{"formula": "AgMgGaSe₃", "sg": "Cm", "xc": "HSE06+SOC", "conductivity-to-relaxation-time ratio (undoped, most conductive direction, 900 K) [×10¹⁸ per Ω m s]": 0.0037, "second-largest principal value of intrinsic σ/τ at 900 K [×10¹⁸ per Ω m s]": 0.0018, "undoped electrical conductivity normalised by relaxation time τ (third principal axis, 900 K) [×10¹⁸ per Ω m s]": 0.0014}
{"formula": "MgGeP₂ (magnesium germanium diphosphide)", "sg": "P4̄m2", "xc": "HSE06+SOC", "undoped electrical conductivity over relaxation time along the a axis at 600 K [×10¹⁸ per Ω m s]": 0.00082, "undoped electrical conductivity over relaxation time along the a axis at 900 K [×10¹⁸ per Ω m s]": 0.042, "undoped conductivity σ along lattice vector c divided by scattering time τ at 600 K [×10¹⁸ per Ω m s]": 0.00053, "undoped conductivity σ along lattice vector c divided by scattering time τ at 900 K [×10¹⁸ per Ω m s]": 0.026}